Simulation summary

We ran r2SCAN on tetragonal ScMgSbTe (P4/mmm) and found that its unit cell volume (4 atoms) is 104.0 Å³ and its volume per atom is 26.00 Å³.
When monoclinic Na7Co2O6 (C2/c) is calculated with r2SCAN+D3, the unit cell volume is 823.2 Å³ and the number of atoms in the cell is 60.
When tetragonal InGaPAs (P-4m2) is calculated with GFN1-xTB (tight binding), the unit cell volume is 196.4 Å³, the number of atoms in the cell is 8 and the volume per atom is 24.54 Å³.
We ran r2SCAN on cubic CaMgAgIn (F-43m) and found that its unit-cell volume (Z = 4) is 369.6 Å³.